Simulation summary

## TiWMoCo (Imm2), +1% uniaxial strain along [010]
PBEsol results
largest W–ligand distance in the first coordination shell: 3.111 Å
mean strain normal to the load axis: -0.330 %

## AgMgY (P6̄2m, no. 189)
r2SCAN results
EPC constant λ: 0.41
partial λ of the lowest three phonon branches relative to λ_tot: 26 %
superconducting critical temperature Tc: 0.26 K
Tc^aniso: 0.27 K
McMillan Tc: 0.31 K
Allen-Dynes superconducting critical temperature: 0.31 K

## AgCuSe₃Zr (Cmcm, no. 63)
r²SCAN shifted to the HSE06 gap results
theoretical onset energy in excess of the band gap Eg: 0.11 eV
photon energy hν at the 10 per micron onset of direct absorption: 1.96 eV
optical absorption coefficient for vertical transitions at a wavelength of 589 nm: 18 per μm
maximum theoretical PV efficiency for a 0.5-micrometer-thick absorber (direct absorption only): 26.2 %

## CN₃Ta₃Ti (P3m1, no. 156)
r2SCAN results
mean density of states in a window of roughly ±0.2 eV centred on EF: 0.402 states/eV per atom

## Cu3As (P63cm), (11-21) surface
r²SCAN+rVV10 results
E_surf: 0.82 J/m^2

## RbK2NaCl4 (P2/m)
rev-vdW-DF2 results
E_form: -2.08 eV per atom

## BiMgNi (P4/nmm, no. 129)
r2SCAN results
Drude plasma energy ħΩ_p: 4.15 eV
rms Fermi velocity ⟨v_F²⟩^(1/2): 5.32 ×10⁵ m/s
electrical resistivity times electron MFP: 15.5 ×10⁻¹⁶ Ω m²
ħω_p,min: 3.50 eV
ħω_p (max): 4.44 eV
ρλ along the most favorable axis: 13.6 ×10⁻¹⁶ Ω m²

## YHfCu2 (P4/mmm)
r2SCAN results
small-sphere absorption in water over the 400–700 nm range: 21 μm²/μm³
small-sphere absorption in water over the 700–1350 nm range: 7.2 μm²/μm³